DFT results

r²SCAN+SOC gives conduction electrons in Nb2Ba4O9 [P-3m1] an absolute Seebeck coefficient S(T = 600 K) at doping level N = 1e+18 cm⁻³ of -735 μV K⁻¹, an absolute Seebeck coefficient S(T = 600 K) at doping level N = 1e+19 cm⁻³ of -537 μV K⁻¹, an absolute Seebeck coefficient S(T = 600 K) at doping level N = 1e+20 cm⁻³ of -339 μV K⁻¹ and an absolute Seebeck coefficient S(T = 600 K) at doping level N = 1e+21 cm⁻³ of -147 μV K⁻¹.
r²SCAN+SOC gives conduction electrons in MgAg2SiS4 [I-4] an absolute Seebeck coefficient S(T = 600 K) at doping level N = 1e+18 cm⁻³ of -410 μV K⁻¹, an absolute Seebeck coefficient S(T = 600 K) at doping level N = 1e+19 cm⁻³ of -219 μV K⁻¹ and an absolute Seebeck coefficient S(T = 600 K) at doping level N = 1e+20 cm⁻³ of -74 μV K⁻¹.
HSE06+SOC gives conduction electrons in YBaGe4N7 [P6_3mc] an absolute Seebeck coefficient S(T = 600 K) at doping level N = 1e+18 cm⁻³ of -417 μV K⁻¹, an absolute Seebeck coefficient S(T = 600 K) at doping level N = 1e+19 cm⁻³ of -226 μV K⁻¹ and an absolute Seebeck coefficient S(T = 600 K) at doping level N = 1e+20 cm⁻³ of -79 μV K⁻¹.
r²SCAN+SOC predicts that conduction electrons in ReBa2LiN4 [P2_1/m] has an absolute Seebeck coefficient S(T = 600 K) at doping level N = 1e+18 cm⁻³ of -572 μV K⁻¹, an absolute Seebeck coefficient S(T = 600 K) at doping level N = 1e+19 cm⁻³ of -374 μV K⁻¹, an absolute Seebeck coefficient S(T = 600 K) at doping level N = 1e+20 cm⁻³ of -186 μV K⁻¹ and an absolute Seebeck coefficient S(T = 600 K) at doping level N = 1e+21 cm⁻³ of -48 μV K⁻¹.